{"compound": "Ru₂Si", "space_group": "P6₃/mmc, hexagonal", "method": "DFT (r2SCAN)", "conventional cell volume (6 atoms) [Å³]": 79.01, "volume per atom [Å³]": 13.17}
{"compound": "Ti₃B₂O", "space_group": "Cmmm, orthorhombic", "method": "DFT-PBE", "conventional cell volume [Å³]": 124.3, "number of formula units Z": 2, "volume per atom [Å³]": 10.36}
{"compound": "BaSrMnTeO6", "space_group": "F-43m", "method": "DFT-PBEsol", "remark": "not the ground state", "conventional cell volume (Z = 4) [Å³]": 529.1}
{"compound": "ThTeF2", "space_group": "Pmma", "method": "r²SCAN+D4", "conventional cell volume (8 atoms) [Å³]": 185.4}
{"compound": "Pb3ZnTe4", "space_group": "R-3m", "method": "DFT-PBE", "conventional cell volume (hexagonal axes, Z = 3) [Å³]": 776.2}
{"compound": "LaAlH₆", "space_group": "Fm-3m, cubic", "method": "PBEsol+SOC", "conventional cell volume [Å³]": 506.7, "number of atoms in the cell": 32}
{"compound": "NaTmPb₂", "space_group": "P4/mmm, tetragonal", "method": "DFT (r2SCAN)", "conventional cell volume [Å³]": 221.8, "number of formula units Z": 2}
{"compound": "CuSi₂N₃", "space_group": "Cmc2₁, orthorhombic", "method": "hybrid DFT (HSE06)", "conventional cell volume (24 atoms) [Å³]": 237.4, "volume per atom [Å³]": 9.890}
{"compound": "HfNb₃Ga₂C₂", "space_group": "P3m1, trigonal", "method": "DFT (r2SCAN)", "conventional cell volume [Å³]": 118.6, "number of atoms in the cell": 8, "volume per atom [Å³]": 14.82}
{"compound": "Ba₂ZnSeO₆", "space_group": "Fm-3m, cubic", "method": "HSEsol", "conventional cell volume [Å³]": 489.7, "number of atoms in the cell": 40, "volume per atom [Å³]": 12.24}
{"compound": "NaLi₂Bi", "space_group": "Fm-3m, cubic", "method": "DFT (r2SCAN)", "conventional cell volume (16 atoms) [Å³]": 336.2}
{"compound": "Zn₂SSe", "space_group": "P4/nmm, tetragonal", "method": "DFT (r2SCAN)", "conventional cell volume [Å³]": 140.6, "number of atoms in the cell": 8}
{"compound": "Sn₂Ge₃S₂Se₃", "space_group": "R3m, rhombohedral", "method": "HSEsol", "conventional cell volume (hexagonal axes, 30 atoms) [Å³]": 686.7}
{"compound": "TaMoCo₂", "space_group": "Cmmm, orthorhombic", "method": "DFT (LDA)", "conventional cell volume (Z = 2) [Å³]": 101.8}
{"compound": "BaCuSeF", "space_group": "P4/nmm, tetragonal", "method": "DFT-PBEsol", "conventional cell volume [Å³]": 157.0, "number of formula units Z": 2, "volume per atom [Å³]": 19.63}
{"compound": "SrRu₂Al₂B", "space_group": "P4/mmm, tetragonal", "method": "DFT (r2SCAN)", "conventional cell volume [Å³]": 102.2, "number of formula units Z": 1}